Tl₂HgSnTe₄ in I-42m, tetragonal by derived from AMSET without the carriers' screening of phonons (r²SCAN's bands fitted to HSE06's, with spin-orbit coupling), and from the phonons' Boltzmann equation (r²SCAN+rVV10) -> dimensionless figure of merit at 900 K, optimised over electron concentration, with the phonon thermal conductivity scaled from 300 K 2.278
RhNbO₄ in I4₁md, tetragonal by DFT (r2SCAN) -> Vzz(Rh) -7.17 ×10²¹ V/m², asymmetry parameter of the electric field gradient at Rh 0.87, Vzz(Nb) 4.49 ×10²¹ V/m², asymmetry parameter of the electric field gradient at Nb 0.20, modulus of the niobium nuclear quadrupole coupling e²Qq/h 34.7 MHz, highest ν_NQR(Nb) 5.77 MHz
AgMnO2 in C2/m by DFT-PBEsol (remark: not the ground state) -> lowest ω_opt(Γ) (< 0 if imaginary) 80.95 1/cm
SrLaGa3 in Cmcm by DFT (r2SCAN) -> ΔHf -0.68 eV atom⁻¹